DFT results

At the r2SCAN with HSE06 band edges level, interstitial hydrogen (H(i)) in PtSi3P2 [P1, triclinic] (in the growth limit that most favours this defect) (remark: further charges may be stable) shows a formation energy (E_F = E_g/2) of 1.38 eV.

At the r2SCAN+rVV10 with HSE06 band edges level, Se vacancy in CsTbZnSe3 [Cmcm] (site 8f at 0 0.38 0.56, in the growth that favours it most) (remark: further charges may be stable) shows a formation energy (E_F = E_g/2) of 1.63 eV.

According to r2SCAN+rVV10 with HSE06 band edges, substitutional oxygen on the arsenic site (OAs) in SrAs [P-62m, hexagonal] (4h site at (1/3, 2/3, 0.21), under growth conditions most favorable to the defect) (remark: further charges may be stable) has a formation energy (E_F = E_g/2) of 1.89 eV.

At the r2SCAN with HSE06 band edges level, substitutional lithium on the calcium site (LiCa) in ZrCaNa2Si2O7F2 [P2_1/c, monoclinic] (in the growth limit that most favours this defect) (remark: further charges may be stable) shows a formation energy (E_F = E_g/2) of 0.22 eV.

According to r2SCAN+rVV10 with HSE06 band edges, a vacancy on the sulfur sublattice (VS) in Sb2SeS2 [R-3m, rhombohedral] (in the growth limit that most favours this defect) (remark: further charges may be stable) has a formation energy (E_F = E_g/2) of -0.34 eV.

According to r2SCAN with HSE06 band edges, Sn on In's site in hexagonal InGaO3 [P63/mmc] (in the growth that favours it most) has a formation energy (E_F = E_g/2) of -1.47 eV.

According to r2SCAN+rVV10 with HSE06 band edges, O on As's site in ZnInAsTe [R3m] (in the growth that favours it most) has a formation energy (E_F = E_g/2) of 1.61 eV.

At the r2SCAN+rVV10 with HSE06 band edges level, a vacancy on the boron sublattice (VB) in Bi3B5O12 [Pnma, orthorhombic] (8d site (0.13, 0.6, 0.23), growth conditions most favorable to the defect) shows a formation energy (E_F = E_g/2) of 0.62 eV.